triclinic Al₈Ta₆O₂₇F (No. 1) was studied in r2SCAN shifted to the HSE06 gap, where its theoretical onset above band gap equals 0.03 eV, its onset of direct absorption at 10 per μm equals 1.66 eV, its direct absorption at 589 nm equals 6.8 per μm and its efficiency of an ideal solar cell 0.5 μm thick by direct absorption equals 32.1 %.
Within r2SCAN shifted to the HSE06 gap, orthorhombic CaLuCuSe₂S (No. 63) is found to have a theoretical onset above band gap of 0.82 eV, an onset of direct absorption at 10 per μm of 3.63 eV, a direct absorption at 589 nm of 0.00 per μm and an efficiency of an ideal solar cell 0.5 μm thick by direct absorption of 7.6 %.
triclinic CsBe₂MnCl₈ (No. 2) was studied in r2SCAN+U+rVV10 shifted to the HSE06 gap, where its theoretical onset above band gap equals 0.19 eV, its onset of direct absorption at 10 per μm equals 1.49 eV, its direct absorption at 589 nm equals 8.2 per μm and its efficiency of an ideal solar cell 0.5 μm thick by direct absorption equals 27.2 %.
Within r2SCAN shifted to the HSE06 gap, Nd4N2S3 (C2/m) (remark: 4f levels left out) is found to have a theoretical onset above band gap of 0.86 eV, an onset of direct absorption at 10 per μm of 3.33 eV, a direct absorption at 589 nm of 0.23 per μm and an efficiency of an ideal solar cell 0.5 μm thick by direct absorption of 8.2 %.